Simulation summary

Within r2SCAN+U shifted to the HSE06 gap, wolframite-type FeVO4 is found to have an E_onset (direct absorption, α = 1/μm) of 3.01 eV, a calculated absorption onset relative to the band gap of 0.21 eV, an E_onset (direct absorption, α = 10/μm) of 3.05 eV, a direct contribution to the absorption coefficient at 589 nm of 0.00 per μm and a η_max of an ideal 0.5 μm thick solar cell (direct transitions only) of 4.2 %.

hexagonal Ba2FeNbO6 (P63/mmc) was studied in r2SCAN+U shifted to the HSE06 gap, where its E_onset (direct absorption, α = 1/μm) equals 3.39 eV, its calculated absorption onset relative to the band gap equals 0.62 eV, its E_onset (direct absorption, α = 10/μm) equals 4.10 eV, its direct contribution to the absorption coefficient at 589 nm equals 0.00 per μm and its η_max of an ideal 0.5 μm thick solar cell (direct transitions only) equals 2.2 %.

monoclinic C8H10N6O5 (P21) was studied in r2SCAN+rVV10 shifted to the HSE06 gap, where its E_onset (direct absorption, α = 1/μm) equals 3.43 eV, its calculated absorption onset relative to the band gap equals 0.00 eV, its E_onset (direct absorption, α = 10/μm) equals 3.48 eV, its direct contribution to the absorption coefficient at 589 nm equals 0.00 per μm and its η_max of an ideal 0.5 μm thick solar cell (direct transitions only) equals 1.6 %.

Within r2SCAN shifted to the HSE06 gap, monoclinic Na2PuO3 (C2/c) is found to have an E_onset (direct absorption, α = 1/μm) of 3.03 eV, a calculated absorption onset relative to the band gap of 0.22 eV, an E_onset (direct absorption, α = 10/μm) of 3.05 eV, a direct contribution to the absorption coefficient at 589 nm of 0.00 per μm and a η_max of an ideal 0.5 μm thick solar cell (direct transitions only) of 3.9 %.